NaCeFe4As4 in P4/mmm, no. 123; DFT (r2SCAN); cell volume V 189.6 Å³; number of formula units Z 1; volume per atom 18.96 Å³